First-principles data

We ran DD-RSH-CAM on the Ni<sub>Bi</sub> defect in rhombohedral bismuth triiodide and found that its acceptor ionization energy (0/-) is 0.08 eV and its (0/-) acceptor level below the conduction band is 3.43 eV. We ran r2SCAN meta-GGA on antimony-121 Mössbauer spectra of Mg<sub>7</sub>Sb (space group No. 225) and found that its Sb Mössbauer isomer shift with respect to InSb is -0.60 mm/s and its e²qQ for Sb is 0.00 mm/s. We ran r2SCAN meta-GGA on TaVPt<sub>2</sub> (space group No. 65) and found that its size of the V NMR quadrupolar coupling C<sub>Q</sub> is 1.88 MHz and its max. NQR freq. (V) is 0.389 MHz. We ran HSE06 hybrid DFT on the V<sub>I</sub> defect in NdBi<sub>2</sub>O<sub>4</sub>I (space group No. 123) (remark: 4f levels left out) and found that its (+/0) donor level above the valence band is 2.04 eV and its donor ionization energy (+/0) is 0.00 eV. When C14H13N3O7 (space group P-1) is calculated with r²SCAN+rVV10 shifted to the HSE06 gap, the n<sub>∞</sub> is 1.86, the high-frequency dielectric constant is 3.47, the real part of the complex refractive index at 589 nm is 1.98, the zero-frequency electronic birefringence Δn(0) is 0.555, the 589 nm birefringence is 0.705 and the Abbe number V<sub>d</sub> is 7.5. We ran Meep, on r²SCAN with the gap of HSE06 on Ba<sub>3</sub>GaN<sub>3</sub>HF (space group No. 9) and found that its WGP extinction ratio at 193 nm is 34.3 dB and its pass-axis transmittance of the wire grid at 193 nm is 30 %. When D022 niobium trialuminide is calculated with r2SCAN meta-GGA, the free-carrier plasma energy without interband screening is 1.65 eV, the minimum Drude plasma frequency over polarization directions is 1.55 eV, the first (lowest) plasmon energy is 17.97 eV, the solar absorptivity of the opaque material is 48 %, the light transmittance τ<sub>v</sub> of a 10 nm layer is 16 % and the hyperbolic spectral bandwidth Δ(ħω) is 0.00 eV. When Hf2TaCu (space group P4/mmm) is calculated with optPBE-vdW, the lowest zone-centre optic mode frequency (negative when imaginary) is 84.16 cm-1. We ran DFT (PBEsol) on ScNi<sub>2</sub>P<sub>2</sub> (space group No. 139) and found that its E<sub>form</sub> is -1.05 eV per atom. When Ba<sub>2</sub>SiSe<sub>5</sub> (space group No. 8) is calculated with DFT (PBEsol), the electron effective mass is 0.90 m_e. We ran r²SCAN+U on monoclinic LiV<sub>2</sub>(PO<sub>4</sub>)<sub>3</sub> and found that its Curie temperature (Tc) is 17 K, its magnetic ordering temperature in the mean-field approximation is 27 K, its asymptotic Curie temperature is 27 K, its energy span of the magnon dispersion is 23 meV, its magnon stiffness is 44 meV Å² and its A<sub>exch</sub> is 0.17 pJ/m. We ran r²SCAN+rVV10 on sodium tetraselenide (NaSe<sub>2</sub>) (space group No. 122) and found that its closest Se–Se contact distance is 2.37 Å and its nearest-neighbour Na–Se distance is 2.90 Å. We ran DFT-LDA on the Nb<sub>Ta</sub> defect (site 2 of 2) in Ta<sub>2</sub>WMoO<sub>11</sub> (space group No. 160) (1 out of 4) (remark: doubtful: it includes the strain energy of another functional's geometry) and found that its substitution energy E<sub>sub</sub> is 1.26 eV. When CdI2-type vanadium ditelluride is calculated with r²SCAN+rVV10, the magnetic moment is 0.44 Bohr magnetons per atom. We ran r²SCAN with HSE06 band edges on the TiSb<sub>2</sub>/6H-SiC (0001) interface (remark: this method failed its lab check) and found that its φ<sub>Bn</sub> is 0.83 eV and its φ<sub>Bp</sub> is 2.08 eV. When BaTeF<sub>6</sub> (space group No. 43) is calculated with r²SCAN shifted to the HSE06 gap, the energy at which direct absorption first reaches 1 per micrometre is 7.15 eV, the calculated E<sub>onset</sub> − E<sub>g</sub> is 0.03 eV, the energy at which direct absorption first reaches 10 per micrometre is 7.24 eV, the direct absorption coefficient at 589 nm is 0.00 per μm and the η<sub>max</sub> of an ideal 0.5 μm thick solar cell (direct transitions only) is 0.0 %. When NbMnCo<sub>2</sub> (space group No. 225) is calculated with r2SCAN meta-GGA, the imaginary part of the interband dielectric function at 3 eV is 30 and the imaginary part of the interband dielectric function at 5 eV is 11. When bilayer TiOBr is calculated with r²SCAN+rVV10 (remark: this method failed a lab check: normal stiffness), the layer-breathing force constant per unit area (K<sub>z</sub>) is 42.3 GPa/nm. We ran r2SCAN meta-GGA on K3Zn2F9 (space group P-3m1) and found that its free-carrier plasma energy without interband screening is 1.01 eV, its minimum Drude plasma frequency over polarization directions is 0.44 eV, its first (lowest) plasmon energy is 1.31 eV, its extent of the optically clear region above the plasmon energy is 0.00 eV, its solar absorptivity of the opaque material is 79 % and its light transmittance τ<sub>v</sub> of a 10 nm layer is 94 %. We ran r2SCAN meta-GGA on Ti<sub>3</sub>NbFe<sub>2</sub> (space group No. 123) and found that its shear modulus is 67.1 GPa, its E-modulus is 169 GPa, its Poisson's ratio σ is 0.26, its ρ is 6.62 g/cm3, its incompressibility K is 118 GPa and its universal elastic anisotropy (A<sub>U</sub>) is 0.26. We ran r2SCAN meta-GGA on Sc<sub>3</sub>Zn<sub>3</sub>O (space group No. 227) and found that its reflectivity for light of wavelength 450 nm is 44 %, its reflectivity for light of wavelength 550 nm is 48 %, its reflectivity for light of wavelength 633 nm is 56 % and its reflectivity for light of wavelength 650 nm is 58 %. When AlB<sub>3</sub>N<sub>4</sub> (space group No. 215) (under uniaxial strain of -3% in the [111] direction) is calculated with DFT (PBEsol), the lowest zone-centre optic mode frequency (negative when imaginary) is 448.8 cm-1, the orientation-averaged phonon thermal conductivity at 300 K is 158.4 W/(m K), the 300 K lattice thermal conductivity (LTC) transverse to the c axis is 148.9 W/(m K), the κ<sub>L</sub>,c(300 K) is 177.6 W/(m K) and the average κ<sub>L</sub> at 300 K (isotopically pure) is 167.2 W/(m K). When Cs<sub>2</sub>KPbF<sub>8</sub> (space group No. 10) is calculated with r2SCAN meta-GGA, the E<sub>form</sub> is -2.44 eV per atom. When C<sub>4</sub>Se<sub>6</sub> (space group No. 14) is calculated with r²SCAN+D3(BJ), the volume is 22.2 A^3/atom. When C<sub>8</sub>H<sub>4</sub>BrNO<sub>3</sub> (space group No. 33) is calculated with r²SCAN with spin–orbit coupling, the VB spin splitting is 14 meV and the spin splitting Δ<sub>CB</sub> is 0.00 meV. We ran rVV10 on C<sub>6</sub>H<sub>10</sub>F<sub>6</sub>N<sub>2</sub>Si (space group No. 13) (at 2 gigapascals) (remark: doubtful) and found that its hole effective mass (harmonic mean over directions) is 4.573 m_e. When Rb2K3TeO6 (space group C2/m) is calculated with r2SCAN meta-GGA, the Te 5s PDOS at E<sub>F</sub> (states/eV/Te atom) is 0.00, the Te 5p PDOS at E<sub>F</sub> (states/eV/Te atom) is 0.001 and the O 2p PDOS at E<sub>F</sub> (states/eV/O atom) is 1.56. When LiLuF4 (space group I41/a) is calculated with vdW-DF3-opt2, the bulk modulus K is 90 GPa. In experiments on it, the bulk modulus is 85 GPa (tetragonal I4_1/a, Birch-Murnaghan fit to experimental P-V data). We ran r2SCAN meta-GGA on Y<sub>4</sub>Pd<sub>12</sub>Ga (space group No. 229) and found that its DOS at E<sub>F</sub> is 0.13 per eV per atom. We ran r2SCAN meta-GGA on alpha-lanthanum metaborate and found that its hole polaron level depth (ε<sub>pol</sub> − E<sub>VBM</sub>) is 1.98 eV, its E<sub>ST</sub> (hole) is 0.64 eV and its depth of the small hole polaron state localised on oxygen is 1.98 eV. When tungsten nitride trichloride (WNCl<sub>3</sub>) (space group No. 2) is calculated with r²SCAN+rVV10, the energy above the ground-state hull is 3 meV/atom, the cohesive energy is 4.39 eV per atom, the ρ is 4.09 g/cm3 and the E<sub>form</sub> (SOC) is -0.956 eV per atom. We ran r2SCAN meta-GGA on PdPtIn (space group C2/m) and found that its average Bader volume per Pd atom is 16.4 Å^3, its average Bader volume per Pt atom is 19.0 Å^3 and its average Bader volume per In atom is 14.4 Å^3.